{"formula": "CaCo3Si2", "sg": "No. 74", "xc": "DFT-r2SCAN", "volume of the conventional unit cell [Å³]": 325.4, "number of formula units Z": 4}
{"formula": "CaZnCl4", "sg": "I41/a", "xc": "SOGGA", "cell volume V [Å³]": 539.5, "number of formula units Z": 4}
{"formula": "Ba4HfZrNb2O12", "sg": "No. 123", "xc": "DFT-PBE", "conventional cell volume [Å³]": 290.0, "number of formula units Z": 1}
{"formula": "Mg2Ge2Se3Te3", "sg": "No. 8", "xc": "MACE-MPA-0 (machine-learned potential)", "cell volume [Å³]": 556.8, "number of formula units Z": 2, "volume per atom [Å³]": 27.84}
{"formula": "MnWB4", "sg": "No. 71", "xc": "r2SCAN+rVV10", "unit cell volume [Å³]": 102.1, "number of atoms in the cell": 12, "volume per atom [Å³]": 8.506}
{"formula": "wurtzite BP", "sg": "P63mc", "xc": "DFT-r2SCAN", "cell volume V (4 atoms) [Å³]": 46.55}
{"formula": "Hf4TeSe3", "sg": "C2", "xc": "PET-OMAD-S (machine-learned potential)", "conventional cell volume [Å³]": 318.8, "number of atoms in the cell": 16}
{"formula": "Co5Ni3Ag2", "sg": "Amm2", "xc": "DFT-PBEsol", "unit-cell volume [Å³]": 234.8, "number of formula units Z": 2}
{"formula": "Ba3Hf3Sb2P4", "sg": "P-1", "xc": "PET-MAD-S 1.6 (machine-learned potential)", "unit cell volume (Z = 1) [Å³]": 323.4, "volume per atom [Å³]": 26.95}
{"formula": "B2 ScCu", "xc": "PET-OMat-S (machine-learned potential)", "unit-cell volume (Z = 1) [Å³]": 34.34}
{"formula": "In2WO3", "sg": "No. 2", "xc": "DFT-r2SCAN", "unit cell volume (36 atoms) [Å³]": 621.0}
{"formula": "TiVPdSb3", "sg": "No. 161", "xc": "DFT-r2SCAN", "cell volume (hexagonal axes) [Å³]": 778.3, "number of formula units Z": 6, "volume per atom [Å³]": 21.62}